Within Meep, on r²SCAN with the gap of HSE06, Ni2FeS3 (No. 189) is found to have a WGP extinction ratio at 193 nm of 36.3 dB and a WGP transmission T (λ = 193 nm) of 25 %.
Within Meep, on r²SCAN with the gap of HSE06, Sc2O2S (P-3m1) is found to have a WGP extinction ratio at 193 nm of 35.0 dB and a WGP transmission T (λ = 193 nm) of 19 %.
Sr3Ga2O6 (No. 146) was studied in Meep, on r²SCAN with the gap of HSE06, where its WGP extinction ratio at 193 nm equals 7.2 dB and its WGP transmission T (λ = 193 nm) equals 64 %.
Sr3Pd2Sn7 (No. 65) was studied in Meep, on r²SCAN, where its WGP extinction ratio at 193 nm equals 11.3 dB and its WGP transmission T (λ = 193 nm) equals 25 %.
Within Meep, on r²SCAN with the gap of VASP's r²SCAN+rVV10, In3GaP4 (P-43m) (gap: own, wavelength: 193, period: 100, width: 30, height: 150) is found to have a WGP extinction ratio at 193 nm of 20.2 dB and a WGP transmission T (λ = 193 nm) of 36 %.